Zn$_5$RuSc$_6$ (Cmmm); r2SCAN; real part of the dielectric constant at a wavelength of 633 nm 3.5; ε$_2$ at 633 nm 17
CeNi2 (Fd-3m); r2SCAN; real part of the dielectric constant at a wavelength of 633 nm 9.7; ε$_2$ at 633 nm 36